DFT-r2SCAN run on orthorhombic Al2CaSr5O8F2 in Fmm2 (remark: has imaginary modes) finished: frequency of the most unstable phonon mode = -17 1/cm, highest phonon frequency ω_max = 832 1/cm, zone-center wavenumber ν_LO of the highest longitudinal mode = 832 1/cm
r2SCAN+rVV10 run on monoclinic UPb2S4Br in C2/m finished: theoretical energy gap = 1.05 eV
HSE12 run on trigonal AcLi2NaP2 in P-3m1, [0001] axis strained uniaxially by -0.8% finished: theoretical min. direct gap = 2.106 eV, median photon energy hν for optical transitions = 5.041 eV
r2SCAN with HSE06 band edges run on BiZn2VO6 in P-1, N on O's site, site 2i at 0.44 0.62 0.19, in the growth that favours it most finished: formation energy at the VBM for charge state +1 = 2.71 eV, formation energy at the VBM for charge state 0 = 3.36 eV, formation energy at the VBM for charge state -1 = 4.63 eV